Task: estimate the revPBE result for Cu3Au-type Cu3Pt.
Answer: unit-cell volume (4 atoms) 53.11 Å³

Task: estimate the MACE-MPA-0 (machine-learned potential) result for FePtNi6 (space group P4/mmm).
Answer: volume of the unit cell (Z = 1) 93.72 Å³ and volume per atom 11.72 Å³

Task: estimate the CHGNet 0.3.0 (machine-learned potential) result for NiCu2 (space group P-3m1).
Answer: cell volume 34.22 Å³, number of atoms in the cell 3 and volume per atom 11.41 Å³

Task: estimate the vdW-DF-cx result for rhombohedral Cd1 In4 P4 Se1 (space group R3m).
Answer: unit cell volume (hexagonal axes, Z = 3) 802.0 Å³ and volume per atom 26.73 Å³

Task: estimate the AM05 result for monoclinic La2 O7 Zr2 (space group C2/m).
Answer: unit cell volume (22 atoms) 398.1 Å³ and volume per atom 18.09 Å³

Q: What does PET-OMat-S (machine-learned potential) give for hexagonal Co3 In3 Pd2 (space group P-62m)?
A: The cell volume V is 136.0 Å³ and the number of formula units Z is 1.

Q: What does HSE give for orthorhombic Li4 O4 Si1 (space group Cmcm)?
A: The unit-cell volume (Z = 4) is 321.1 Å³.

Q: What does GGA-PBE give for WTiC (space group Pna21)?
A: The conventional cell volume is 151.3 Å³ and the number of formula units Z is 4.

Task: estimate the GGA-PBEsol result for monoclinic ordered Ba0.375Sr0.625Sn2 (space group Pm).
Answer: cell volume (24 atoms) 757.5 Å³ and volume per atom 31.56 Å³

Q: What does r²SCAN give for tetragonal Bi2 Hg1 Sn1 (space group I-42d)?
A: The unit cell volume is 617.1 Å³ and the number of atoms in the cell is 16.

Task: estimate the PBE+D3(BJ) result for monoclinic Ga6 S1 Se3 Te2 (space group Cm).
Answer: conventional cell volume 626.0 Å³ and number of formula units Z 2

Task: estimate the r²SCAN result for hexagonal Au1 In3 Ni2 Y3 (space group P-62m).
Answer: unit cell volume (Z = 1) 189.8 Å³

Q: What does r²SCAN give for cubic Pb1 Pd1 Ti1 (space group F-43m)?
A: The volume of the unit cell is 246.3 Å³, the number of atoms in the cell is 12 and the volume per atom is 20.52 Å³.

Q: What does GGA-PBEsol give for SnC3O8 (space group C2/m)?
A: The volume of the unit cell (Z = 2) is 226.2 Å³.

Q: What does r²SCAN give for tetragonal Mg3 Y4 Zn1 (space group P4/mmm)?
A: The cell volume V is 211.1 Å³ and the number of formula units Z is 1.

Q: What does GGA-PBE give for tetragonal Hf1 La2 N2 S2 (space group I4/mmm)?
A: The unit cell volume (14 atoms) is 267.1 Å³.

Task: estimate the r²SCAN result for hexagonal B2 Ir3 Sc1 (space group P-62m).
Answer: unit cell volume 76.98 Å³, number of formula units Z 1 and volume per atom 12.83 Å³

Task: estimate the r²SCAN result for hexagonal In3 Ni2 Y3 (space group P-62m).
Answer: unit cell volume (8 atoms) 176.0 Å³

Task: estimate the r²SCAN result for γ-K5YbMo4O16.
Answer: unit cell volume (Z = 4) 1724 Å³ and volume per atom 16.58 Å³

Q: What does HSE give for tetragonal Al1 Mo2 Rh1 (space group I4/mmm)?
A: The volume of the conventional unit cell is 115.7 Å³ and the number of atoms in the cell is 8.

Q: What does r²SCAN give for KLiBi2 (space group P4/mmm)?
A: The cell volume is 115.4 Å³ and the number of formula units Z is 1.

Task: estimate the MACE-MPA-0 (machine-learned potential) result for cubic Al1 Mo4 Se8 (space group F-43m).
Answer: volume of the unit cell 1083 Å³ and number of atoms in the cell 52

Q: What does HSE give for triclinic Ag1 I6 Na1 (space group P-1)?
A: The unit cell volume is 372.9 Å³, the number of formula units Z is 1 and the volume per atom is 46.61 Å³.

Task: estimate the GGA-PBEsol result for orthorhombic Cu1 Mg4 Pd3 (space group Cmcm).
Answer: cell volume V 494.9 Å³ and number of formula units Z 4

Q: What does GGA-PBE give for cubic Hf1 Mo1 O6 Sr1 (space group F-43m)?
A: The cell volume V (Z = 4) is 509.6 Å³.

Task: estimate the GGA-PBEsol result for trigonal Ge5 Si1 (space group P3m1).
Answer: unit cell volume (6 atoms) 134.6 Å³

Q: What does r²SCAN+U give for CuRuO4 (space group Cmmm)?
A: The volume of the unit cell is 123.0 Å³ and the number of atoms in the cell is 12.

Task: estimate the r²SCAN result for orthorhombic Cl2 Te1 Zr1 (space group Pnma).
Answer: volume of the unit cell (16 atoms) 501.9 Å³ and volume per atom 31.37 Å³

Task: estimate the PET-OMat-S (machine-learned potential) result for orthorhombic Br3 Cs2 I3 Sn1 (space group Fmm2).
Answer: cell volume V 1610 Å³ and number of formula units Z 4

Task: estimate the MACE-MPA-0 (machine-learned potential) result for hexagonal close-packed Mg.
Answer: cell volume V (2 atoms) 45.51 Å³

Task: estimate the r²SCAN result for magnetite (Fe3O4) (space group Fd-3m) (remark: not the ground state).
Answer: unit cell volume 603.5 Å³ and number of atoms in the cell 56

Task: estimate the HSE result for monoclinic Cu1 Pd1 Zn4 (space group C2/m).
Answer: unit cell volume 167.8 Å³, number of formula units Z 2 and volume per atom 13.99 Å³